Formula	Space group	Case	Method	Remark	Result
Sr2Pt6SnSi	C2/m	-	DFT (r2SCAN)	-	Pt–Si nearest-neighbor distance 2.40 Å; Pt–Sn nearest-neighbor distance 2.64 Å; Sr–Pt nearest-neighbor distance 3.15 Å
intermetallic Ca<sub>2</sub>AuBi	P4/mmm	-	r2SCAN+rVV10	-	mean atoms-in-molecules (AIM) charge on Ca 1.37 e; mean atoms-in-molecules (AIM) charge on Au -1.49 e; mean atoms-in-molecules (AIM) charge on Bi -1.25 e
magnesium tantalum oxide (Mg<sub>3</sub>Ta<sub>6</sub>O<sub>11</sub>)	P-3m1	(0001) surface plane, Mg termination above Mg and 3 O	DFT (r2SCAN)	-	workfunction 3.69 eV
LaCmBr<sub>6</sub>	P-6	-	MVS	-	net magnetic moment μ 0.88 μB per atom
Ti<sub>8</sub>Ga<sub>4</sub>C<sub>3</sub>N	P-3m1	-	DFT (r2SCAN)	-	real part of the dielectric constant at a wavelength of 633 nm 6.9; ε<sub>2</sub> at 633 nm 22
K2Mg3O4	C2/c	-	DFT (r2SCAN)	-	electron effective mass at 13° from the c axis 0.40 m0; electron mass transverse to that direction 0.43 m0
lanthanum silver iridium oxide (LaAg<sub>2</sub>IrO<sub>6</sub>)	P2<sub>1</sub>/c	-	DFT (r2SCAN)	-	net magnetic moment μ 0.00 μB per atom
intermetallic Ta<sub>3</sub>W	P2/m	-	DFT (r2SCAN)	-	mean atoms-in-molecules (AIM) charge on Ta 0.25 e; mean atoms-in-molecules (AIM) charge on W -0.74 e
Ruddlesden–Popper K<sub>3</sub>Cd<sub>2</sub>F<sub>7</sub>	-	-	TM	-	m<sub>e</sub>* 0.52 m0
barium cadmium uranium sulfide (Ba<sub>3</sub>CdU<sub>2</sub>S<sub>9</sub>)	P-3m1	-	r2SCAN+rVV10	-	U–S nearest-neighbor distance 2.52 Å; Cd–S nearest-neighbor distance 2.59 Å; Ba–S nearest-neighbor distance 3.55 Å
C<sub>17</sub>H<sub>20</sub>O	Cc	-	r2SCAN+rVV10 shifted to the HSE06 gap	-	n<sub>∞</sub> 1.70; electronic dielectric constant 2.89; n(589 nm) 1.73; birefringence Δn at long wavelengths 0.138; optical birefringence at 589 nm 0.156; Abbe's number 34
sodium plutonium bromide (Na<sub>3</sub>PuBr<sub>6</sub>)	R3	-	r2SCAN+rVV10	-	computed energy gap 1.11 eV
Cs4IrS4	C2/m	+3% uniaxial strain along [100]	DFT (r2SCAN)	not the ground state	computed energy gap 0.24 eV
intermetallic AgAu<sub>3</sub>Al	P2<sub>1</sub>/c	-	DFT (r2SCAN)	-	plasma frequency 4.84 eV; v<sub>F</sub>,rms 7.57 ×10⁵ m/s; ρ<sub>0</sub> × λ 17.0 ×10⁻¹⁶ Ω m²; ħω_p,min 4.60 eV; highest plasma frequency ω<sub>p</sub> in any direction 4.99 eV; ρ × λ (best axis) 15.8 ×10⁻¹⁶ Ω m²
cesium gallium plutonium chloride (CsGaPu<sub>2</sub>Cl<sub>8</sub>)	P2/m	-	r2SCAN+rVV10	-	V/N 28.9 Å3/atom
tetradymite-type Bi<sub>2</sub>Te<sub>2</sub>Se	R-3m	free carriers (electrons)	r2SCAN+SOC	The undoped crystal's own electrons and holes change the coefficient by 10 μV/K or more up to 10¹⁸ per cm³ at 300 K, up to 10¹⁹ at 600 K and up to 10²⁰ at 900 K, and the second set's often at heavier doping and lower temperature too. Those values hang on the gap, and on giving electrons and holes the same relaxation time. r2SCAN usually makes a gap too narrow. HSE06 gives these bands a gap of 0.27 eV	maximum PF/τ at 300 K 5.0 ×10¹⁰ W/(m K² s); maximum PF/τ at 600 K 15 ×10¹⁰ W/(m K² s); maximum PF/τ at 900 K 30 ×10¹⁰ W/(m K² s)